Simulation summary

PdGeTeO6 (space group P-31c) / r²SCAN / largest local spin moment inside an integration sphere 1.36 μB / mean spin-splitting energy over the uppermost 1 eV of the occupied bands 0.003 eV / average spin splitting within 1 eV above the conduction band minimum 0.006 eV / ΔE (lowest non-altermagnetic order minus lowest altermagnetic order) 13 meV per magnetic atom
monoclinic C12H11N2O8V (space group P21/m, monoclinic) / r²SCAN+rVV10 / V-site V_zz 6.11 ×10²¹ V/m² / electric field gradient asymmetry η at the vanadium nucleus 0.05 / unsigned quadrupole coupling constant (QCC) of V 7.68 MHz / highest nuclear quadrupole resonance frequency of vanadium 1.65 MHz